Formula, Space group, Theory, Magnetic moment per atom [μ_B/atom]
ZnCd2K3Sb3, P-62m, r2SCAN+rVV10, 0.0
Rb2S, P4_2/mnm, r2SCAN+rVV10, 0.0
CdHgP4N8, C2, DFT (r2SCAN), 0.0
MgBaAsH, Pmn2_1, DFT (r2SCAN), 0.0
SnAuKCs, I-42m, DFT (r2SCAN), 0.0
Mn2PbSrO6, Imma, r2SCAN+U, 0.6
BaCaSn, P-62m, DFT-PBE, 0.0
AcRh, Pm-3m, DFT-PBE, 0.0